| Crystal | Space group | Theory | Direct absorption at 589 nm [per μm] | Efficiency of an ideal solar cell 0.5 μm thick by direct absorption [%] |
|---|---|---|---|---|
| Ba₄As₂Se | Fd3̄m | r2SCAN+rVV10 shifted to the HSE06 gap | 0.45 | 17.6 |
| FrHgF3 | Pm-3m | r2SCAN shifted to the HSE06 gap with spin–orbit coupling | 0.00 | 0.0 |
| anti-ReO3 Cu₃N | - | r2SCAN shifted to the HSE06 gap | 15 | 12.4 |
| NpBiTl₂O₆ | Fm3̄m | r2SCAN shifted to the HSE06 gap | 10 | 19.8 |